Calculated properties

Calculations on a-(In2O3)0.757(SnO2)0.198(Al2O3)0.045 with r2SCAN with HSE06's shift (remark: a learned potential made the glass) yield a refractive index (633 nm) of 2.110.
Calculations on a-B43C26H22N9 (mass density 2.333 g cm⁻³) with r2SCAN with HSE06's shift (remark: a learned potential made the glass; this method failed a lab check: refractive index) yield a refractive index (633 nm) of 2.830.